formula, space group, system, theory, result
Ni₂ScSn₂Zr, #160, 119Sn Mössbauer spectrum, r2SCAN meta-GGA, mean IS (vs. CaSnO₃ or SnO₂) 1.58 mm/s
C₃Eu₄I₃LiN₆, #194, -, r2SCAN meta-GGA, second-order elastic constant C11 82.3 GPa; second-order elastic constant C12 42.9 GPa; second-order elastic constant C13 27.7 GPa; second-order elastic constant C33 65.8 GPa; second-order elastic constant C44 12.6 GPa
Ag₂Au₄Cd₃, #12, "(010)-plane biaxial strain: -2.4%, cell clamped out of plane", HLE17, electronic density of states near the Fermi level (within about 0.2 eV) 0.276 states/eV per atom
Cu₂La₂Pt, #12, -, r2SCAN meta-GGA, ⟨q_Bader⟩(La) 1.42 e; ⟨q_Bader⟩(Pt) -1.47 e; ⟨q_Bader⟩(Cu) -0.68 e